## BaAgGe3 (space group I4mm)
MACE-MPA-0 (machine-learned potential) results
wavenumber of the lowest-lying optical phonon at the Brillouin zone centre (negative if imaginary): 64.09 1/cm

## Ga2Al4P5As (space group P3m1)
GFN1-xTB (tight binding) results
wavenumber of the lowest-lying optical phonon at the Brillouin zone centre (negative if imaginary): 44.49 1/cm

## ZnRhV (space group P4/nmm, no. 129), ε_biax = -2% in the (001) plane
HSE06 hybrid DFT results
wavenumber of the lowest-lying optical phonon at the Brillouin zone centre (negative if imaginary): 89.21 1/cm

## TiTaSb (space group I4/mmm), +3.6% shear strain between [001] and [110]
HSE06 hybrid DFT results
wavenumber of the lowest-lying optical phonon at the Brillouin zone centre (negative if imaginary): 97.90 1/cm

## ordered In0.8Ga0.2P0.4Sb0.6 (space group R3m, no. 160)
r2SCAN meta-GGA results
wavenumber of the lowest-lying optical phonon at the Brillouin zone centre (negative if imaginary): 28.42 1/cm

## Na4H2ClBr (space group P2/m, no. 10), under 6 GPa pressure
HSE06 hybrid DFT results
wavenumber of the lowest-lying optical phonon at the Brillouin zone centre (negative if imaginary): 68.27 1/cm

## Au3Nb5 (space group P4/mmm, no. 123)
r2SCAN meta-GGA results
wavenumber of the lowest-lying optical phonon at the Brillouin zone centre (negative if imaginary): 40.05 1/cm

## TlKSi (space group P-6m2, no. 187)
DFT (PBEsol) results
wavenumber of the lowest-lying optical phonon at the Brillouin zone centre (negative if imaginary): -47.40 1/cm